RuGe2 (space group C2/m, no. 12) by DFT (r2SCAN) => G-modulus 103 GPa, Young's modulus 253 GPa
SnSiTe3 (space group P-31m, no. 162), +0.75% (0001) biaxial strain by rev-vdW-DF2 => volume 31.5 Å³/atom
Ca2Cu (space group Pnma, no. 62) by DFT (r2SCAN) => electrical resistivity along the a axis at room temperature 19 μΩ·cm, ρ (I ∥ b) at room temperature 15 μΩ·cm, electrical resistivity along the c axis at room temperature 16 μΩ·cm
Gd3SbO3 (space group C2/m, no. 12) by DFT (r2SCAN) => root-mean-square displacement of Gd along one axis at 298 K 0.077 Å, root-mean-square displacement of Sb along one axis at 298 K 0.084 Å, root-mean-square displacement of O along one axis at 298 K 0.089 Å
Pt2Ag2Au5 (space group P-1, no. 2) by DFT (r2SCAN) => imaginary part of the interband dielectric function at 0.5 eV 71, imaginary part of the interband dielectric function at 0.75 eV 37, imaginary part of the interband dielectric function at 1 eV 26, imaginary part of the interband dielectric function at 1.25 eV 18, imaginary part of the interband dielectric function at 1.5 eV 17, imaginary part of the interband dielectric function at 2 eV 14
Sc6P2Te3S (space group C2/m, no. 12) by DFT (r2SCAN) => nearest-neighbour Sc–P distance 2.59 Å, nearest-neighbour Sc–S distance 2.63 Å, nearest-neighbour Sc–Te distance 2.97 Å
MoTeS (space group R3m) by r2SCAN+rVV10 => heat of formation -0.59 eV per atom
Sr2MgBiSb (space group Cmc2_1, no. 36), at 600 kelvin by r2SCAN+rVV10 => lattice thermal conductivity along the a axis 1.2 W/(m·K), lattice contribution to the b-axis thermal conductivity 0.73 W/(m·K), LTC along the c-axis 0.84 W/(m·K)
BaPr2Ti3O10 (space group Cmcm) by DFT (r2SCAN) => me* 0.70 m₀
C13H6O4S5 (space group Cm, no. 8) by r2SCAN+rVV10 => calculated min. direct gap 2.15 eV
ScVF6 (space group Fm-3m) by r2SCAN+U => density 2.83 g/cm3
Ta0.5Mo0.5 (space group Im-3m, no. 229), random substitutional alloy by DFT (r2SCAN) => alloy formation energy relative to the end members -121.3 meV atom⁻¹, mixing enthalpy interaction parameter -0.485 eV per shared site, density 13.77 g/cm3, (V − V_Vegard)/V_Vegard -0.7 %
LaYCu2O4 (space group P-6m2), 2 + 2 superlattice by hybrid DFT (HSE06) => density 5.196 g/cm3, ⟨dNN⟩ 1.955 Å, lattice constant a 3.680 Å, lattice parameter c 22.83 Å, mean Y–neighbor distance (6 nearest neighbors) 2.331 Å, mean La–neighbor distance (6 nearest neighbors) 2.398 Å
AgVAsO6 (space group C2/c, no. 15), at 300 kelvin by DFT (r2SCAN) => third- to second-order force ratio F3/F2 in percent at classical thermal displacements 14, 4ph percentage of the scattering rate of heat-carrying modes 8, percentage contribution of tunneling to thermal conductivity 6
Cs8Mg3Hg(SeO4)8·24H2O (space group P-1, no. 2) by hybrid DFT (HSE06) => calculated SOC-corrected band gap 5.45 eV
chalcopyrite BeGeN2, Ge self-interstitial, Δμ from equilibrium with the host's decomposition products by r2SCAN with HSE06 band edges => formation energy (charge -2, Fermi level at VBM) 18.91 eV
Lu3C (space group Immm, no. 71), constrained to the Y3C lattice by hybrid DFT (HSE06) => lowest Γ-point phonon frequency excluding acoustic modes (imaginary reported as negative) 80.18 cm^-1
Ti5NbC3 (space group C2/m, no. 12) by DFT (r2SCAN) => net spin moment 0.00 μB/atom
SrNiSn2 (space group Pnma, no. 62) by DFT (r2SCAN) => Fermi-level density of states g(EF) in the presence of SOC 0.41 per eV per atom
barite-type BaSeO4, electrons in the conduction band by HSE06 with spin–orbit coupling => Seebeck coefficient at 900 K and a carrier concentration of 1e+18 cm⁻³ -554 μV K⁻¹, Seebeck coefficient at 900 K and a carrier concentration of 1e+19 cm⁻³ -357 μV K⁻¹, Seebeck coefficient at 900 K and a carrier concentration of 1e+20 cm⁻³ -173 μV K⁻¹
Sc4SeS5 (space group C2/m, no. 12), Cl-on-S substitution, 4i Wyckoff site with reduced coordinates (0.34, 0, 0.67) by r2SCAN with HSE06 band edges (remark: Its formation energy is below zero at every Fermi level, so either the crystal takes up this defect in bulk, or a competing phase that would limit it isn't listed) => ε(+/0) − Ev 0.97 eV, Ec − ε(+/0) 0.02 eV
(20-1) Y2IrSi2 surface (space group C2/m, no. 12), Y termination above YSi by DFT (r2SCAN) => out-of-plane displacement of outer yttrium atoms (positive away from the slab centre) -0.03 Å
Al2TaNbO8 (space group Immm) by DFT (r2SCAN) => heat of formation -3.09 eV per atom
MoZr2Se3Te3 (space group P3m1, no. 156) by r2SCAN+rVV10 => volume 26.4 Å³/atom
Cs4NpS4 (space group I-42m) by r2SCAN+rVV10 shifted to the HSE06 gap => ordinary refractive index at 589 nm 1.96, refractive index at 589 nm for light polarized along c 1.99
Fr2CeAgBr6 (space group Fm-3m) by r2SCAN+U => magnitude of the Ce spin magnetic moment with spin-orbit coupling 1.00 μB, spin contribution to the total magnetic moment with SOC 0.99 μB per formula unit
La2AgGaS5 (space group Cmc21) by DFT (r2SCAN) => G-modulus 29.7 GPa, Young's modulus 77.6 GPa, lateral contraction ratio ν 0.31, density 5.11 g/cm3, bulk modulus B 64.2 GPa, AU 0.47
Zn2Pb2GeO8 (space group C2/m, no. 12) by DFT (LDA) (remark: doubtful: it includes the strain energy of another functional's geometry) => heat of formation -1.39 eV per atom
RbBa2PaO5 (space group Immm, no. 71) by DFT (r2SCAN) => mean Rb Bader volume 28.3 Å^3, mean Ba Bader volume 26.1 Å^3, mean Pa Bader volume 15.6 Å^3, mean O Bader volume 17.3 Å^3
Sr2Au2Sn (space group C2/c, no. 15) by DFT (r2SCAN) => imaginary part of the interband dielectric function at 3 eV 6.2, imaginary part of the interband dielectric function at 5 eV 5.4
BaCaZn10 (space group Pmmm, no. 47) by DFT (r2SCAN) => principal EFG component Vzz at the Ba site 5.30 ×10²¹ V/m², EFG asymmetry parameter η at the Ba site 0.16, absolute value of eQV_zz/h at the barium nucleus 30.3 MHz, frequency of the uppermost Ba NQR line 15.2 MHz, principal EFG component Vzz at the Ca site -0.66 ×10²¹ V/m², EFG asymmetry parameter η at the Ca site 0.92
TiIrCoAl (space group F-43m) by DFT-PBEsol => volume 13.2 Å³/atom